Computed values

r²SCAN+U run on PbMnNpO₅ (No. 2) finished: net spin moment = 0.75 μB/atom
r²SCAN+U run on Ca2CoFeO6 (P-1) finished: net spin moment = 0.70 μB/atom
DFT-r2SCAN run on NaWO₃ (No. 221) finished: net spin moment = 0.00 μB/atom
r²SCAN+U run on LiCuFeAlO4 (P3m1) (remark: the magnetic order is undecided) finished: net spin moment = 0.62 μB/atom
DFT-r2SCAN run on Hf3Fe2Pd (P4/mmm) finished: net spin moment = 0.25 μB/atom
r²SCAN+rVV10 run on Y₂SnSe₄ (No. 36) finished: net spin moment = 0.00 μB/atom
DFT-r2SCAN run on Sc4PdGa (Cm) finished: net spin moment = 0.27 μB/atom
rev-vdW-DF2 run on CdMn₂Br₆ (No. 12) finished: net spin moment = 1.11 μB/atom
r²SCANh run on Mg₇Be₈InS₁₆ (No. 1) finished: net spin moment = 0.00 μB/atom
DFT-HSE06 run on CuHgInTe₃ (No. 4) finished: net spin moment = 0.00 μB/atom
AM05 run on CoHgF₂ (No. 166), collinear uudd ordering finished: net spin moment = 0.00 μB/atom
r²SCAN+rVV10 run on CaC₂S₂O₆F₆ (No. 148) finished: net spin moment = 0.00 μB/atom
r²SCAN+rVV10 run on RuNF₂ (No. 12) finished: net spin moment = 0.00 μB/atom
DFT-r2SCAN run on Fe11Si (Cmmm) finished: net spin moment = 2.33 μB/atom
DFT-r2SCAN run on Cs₂Ti₄O₉ (No. 12) finished: net spin moment = 0.00 μB/atom
DFT-r2SCAN run on Sc₄GaGe₃O₄ (No. 115) finished: net spin moment = 0.00 μB/atom
DFT-r2SCAN run on Sc₆InSi₂ (No. 71) finished: net spin moment = 0.24 μB/atom
DFT-r2SCAN run on HfNi4P2 (P42/mnm) finished: net spin moment = 0.00 μB/atom
DFT-HSE06 run on α-Mn₂O₃ (No. 61) finished: net spin moment = 0.00 μB/atom
DFT-r2SCAN run on SrMo2SnAs6 (P1) finished: net spin moment = 0.00 μB/atom
r²SCAN+U run on CePu2O6 (P-3m1) finished: net spin moment = 0.00 μB/atom
DFT-r2SCAN run on CuF₂ (No. 136) (remark: not the ground state) finished: net spin moment = 0.00 μB/atom
DFT-r2SCAN run on TaIr2, (010) film, about 12 Å thick, with Co for the outermost Ir finished: net spin moment = 0.19 μB/atom
DFT-r2SCAN run on Nb₂TcB₂ (No. 127) finished: net spin moment = 0.00 μB/atom
r²SCAN+rVV10 run on Cu₂Se₃O₆ (No. 2) finished: net spin moment = 0.00 μB/atom
DFT-r2SCAN run on SrCaTi₂Pd₄Sb₄ (No. 82) finished: net spin moment = 0.00 μB/atom
r²SCAN+U+rVV10 run on orthorhombic CuGeO₃ finished: net spin moment = 0.00 μB/atom
DFT-PBEsol run on Hf₂Mn₃Fe (No. 194) finished: net spin moment = 0.39 μB/atom
DFT-r2SCAN run on GdCu₄In (No. 216) finished: net spin moment = 0.00 μB/atom
r²SCAN+rVV10 run on SnTc2F8 (C2/m) finished: net spin moment = 0.00 μB/atom
r²SCAN+rVV10 run on SnGe2As4 (I-4) finished: net spin moment = 0.00 μB/atom
r²SCANh run on baddeleyite-type TiO₂ finished: net spin moment = 0.00 μB/atom